With BEEF-vdW, we obtain for Mo3Rh2Cu3 (space group P-4m2) a unit cell volume (Z = 1) of 113.9 Å³.
With r²SCAN+U, we obtain for monoclinic NiCl2O6 (space group P2_1) a conventional cell volume (Z = 2) of 245.5 Å³.
With r²SCAN+U, we obtain for tetragonal TiFeSr2O6 (space group P4/mmm) a volume of the conventional unit cell of 116.9 Å³ and a number of formula units Z of 1.
Calculations on tetragonal PbThLiSb (space group P4/nmm) with r²SCAN+rVV10 yield a cell volume V of 209.0 Å³, a number of formula units Z of 2 and a volume per atom of 26.13 Å³.
Calculations on Ga3B3N5Sb (space group P3m1) with PBE+D3(BJ) yield a conventional cell volume (12 atoms) of 126.1 Å³ and a volume per atom of 10.51 Å³.
Calculations on LuZnAlC2 (space group P-4m2) with DFT-PBE yield a conventional cell volume (Z = 1) of 71.16 Å³.
With MACE-MPA-0+D3(BJ) (machine-learned potential), we obtain for rhombohedral AlGaSe3 (space group R32) a conventional cell volume (hexagonal axes, Z = 6) of 622.0 Å³.
With GFN1-xTB (tight binding), we obtain for Si11C (space group P3m1) a conventional cell volume of 242.1 Å³ and a number of atoms in the cell of 12.
With DFT-r2SCAN, we obtain for LiCdInF6 (space group P-31c) a unit cell volume (18 atoms) of 234.5 Å³.
Calculations on tetragonal Ru2ScY2 (space group I4/mmm) with DFT-r2SCAN yield a unit-cell volume of 213.3 Å³ and a number of atoms in the cell of 10.
With SevenNet-l3i5+D3(BJ) (machine-learned potential), we obtain for ZnSnO3 (space group R3m) a conventional cell volume (hexagonal axes) of 181.5 Å³, a number of formula units Z of 3 and a volume per atom of 12.10 Å³.
With MACE-MPA-0 (machine-learned potential), we obtain for AuPdSnBi (space group P3m1) a volume of the unit cell of 93.93 Å³ and a number of atoms in the cell of 4.
With DFT-r2SCAN, we obtain for cubic RuCr2 (space group Fd-3m) a unit cell volume of 289.9 Å³ and a number of atoms in the cell of 24.
Calculations on monoclinic ordered Hg0.75Mg0.25S0.25Se0.75 (space group Pm) with HISS yield a volume of the conventional unit cell of 217.9 Å³ and a number of atoms in the cell of 8.
Calculations on tetragonal AlRh2Mg (space group P4/mmm) with DFT-r2SCAN yield a unit-cell volume of 55.61 Å³ and a number of formula units Z of 1.
Calculations on monoclinic GaIn5As2Sb4 (space group C2) with HISS yield a unit-cell volume of 743.8 Å³, a number of atoms in the cell of 24 and a volume per atom of 30.99 Å³.
With DFT-r2SCAN, we obtain for tetragonal Pd5ZrCa4 (space group P4/mmm) a conventional cell volume of 210.4 Å³ and a number of formula units Z of 1.
With SevenNet-l3i5+D3(BJ) (machine-learned potential), we obtain for CsRbAs2F8 (space group C2) a unit cell volume of 485.1 Å³, a number of atoms in the cell of 24 and a volume per atom of 20.21 Å³.
Calculations on BaLa2WO7 (space group P21/c) with r²SCAN+rVV10 yield a volume of the conventional unit cell of 637.1 Å³ and a number of atoms in the cell of 44.
Calculations on trigonal Sn2NiAu (space group P-3m1) with vdW-DF yield a unit cell volume (Z = 1) of 86.64 Å³.
Calculations on rhombohedral AgNaF6 (space group R-3) with DFT-r2SCAN (remark: doubtful: two programs disagree under PBEsol) yield a conventional cell volume (hexagonal axes) of 332.8 Å³ and a number of formula units Z of 3.
With DFT-r2SCAN, we obtain for Cu (space group Fm-3m) a unit cell volume of 45.88 Å³ and a number of atoms in the cell of 4.
With DFT-PBEsol, we obtain for rhombohedral HfTi2BaO6 (space group R32) a conventional cell volume (hexagonal axes) of 358.9 Å³ and a number of atoms in the cell of 30.
Calculations on tetragonal WCrNb (space group P-4m2) with DFT-PBEsol yield a unit-cell volume of 184.4 Å³ and a number of formula units Z of 4.